Computed values

Within r²SCAN, Hf4Nb4AlIn (Cmmm) is found to have a unit-cell volume of 394.1 Å³, a number of atoms in the cell of 20 and a volume per atom of 19.70 Å³.
Within GGA-PBEsol, Cd₃Ga₃Ge₂Pt (No. 189) is found to have a unit cell volume of 167.9 Å³, a number of formula units Z of 1 and a volume per atom of 18.66 Å³.
Bi₃Br₂NaO₄ (No. 38) was studied in r²SCAN, where its unit cell volume (Z = 2) equals 393.2 Å³.
Within GGA-PBEsol, Ag (Fm-3m) is found to have a volume of the conventional unit cell (4 atoms) of 66.42 Å³.
Nb₂RhTa₃ (No. 123) was studied in HSE, where its unit cell volume (Z = 1) equals 103.2 Å³.
Nb₅Ta (No. 216) was studied in r²SCAN, where its unit cell volume (24 atoms) equals 447.1 Å³ and its volume per atom equals 18.63 Å³.
fergusonite YNbO4 (C2/c) was studied in GGA-PBE, where its unit cell volume equals 301.8 Å³ and its number of atoms in the cell equals 24.
Within r²SCAN+rVV10, Zn₂(Se₂)₂·11H₂O (No. 4) is found to have a volume of the conventional unit cell (78 atoms) of 909.5 Å³.
Within HSE, CdMg₅O₆ (No. 187) is found to have a conventional cell volume (Z = 1) of 143.5 Å³ and a volume per atom of 11.96 Å³.
strontium boride (No. 221) was studied in PET-MAD-S 1.6 (machine-learned potential), where its unit cell volume (Z = 1) equals 73.34 Å³ and its volume per atom equals 10.48 Å³.
Within GGA-PBEsol, Ag₃HfPd₂ (No. 123) is found to have a cell volume V (6 atoms) of 99.66 Å³.
B2 CuZr was studied in MACE-MPA-0 (machine-learned potential), where its unit-cell volume (2 atoms) equals 35.01 Å³ and its volume per atom equals 17.50 Å³.
FeHfSb (No. 216) was studied in r²SCAN, where its cell volume V equals 229.6 Å³ and its number of formula units Z equals 4.
ClK₄P (No. 187) was studied in PET-MAD-S 1.6 (machine-learned potential), where its unit cell volume (6 atoms) equals 187.7 Å³.
In₃Te₄ (No. 166) was studied in r²SCAN+rVV10, where its unit cell volume (hexagonal axes) equals 743.4 Å³, its number of formula units Z equals 3 and its volume per atom equals 35.40 Å³.
NRe₃ (No. 187) was studied in GGA-PBEsol, where its unit cell volume equals 48.34 Å³ and its number of atoms in the cell equals 4.
Within LDA, AlB3N2P2 (Pmm2) is found to have a volume of the conventional unit cell of 103.7 Å³ and a number of atoms in the cell of 8.
Within MACE-MPA-0 (machine-learned potential), zinc blende tin monocarbide is found to have a cell volume (8 atoms) of 128.5 Å³.
NaNdSe₂ (No. 164) was studied in r²SCAN+rVV10, where its conventional cell volume equals 110.0 Å³ and its number of formula units Z equals 1.
barium monoferrite (No. 173) was studied in r²SCAN, where its unit cell volume equals 891.5 Å³ and its number of formula units Z equals 8.
Within LDA, Mg₂SSe (No. 156) is found to have a volume of the conventional unit cell of 94.45 Å³, a number of formula units Z of 1 and a volume per atom of 23.61 Å³.
Al₂IrLi (No. 225) was studied in PET-OMAD-S (machine-learned potential), where its volume of the unit cell (Z = 4) equals 214.9 Å³.
Cl₂HgO₂Pb₂ (No. 12) was studied in r²SCAN+rVV10, where its unit cell volume (Z = 2) equals 302.5 Å³.
BeCl₄Hg (No. 84) was studied in r²SCAN+rVV10, where its cell volume (12 atoms) equals 317.6 Å³.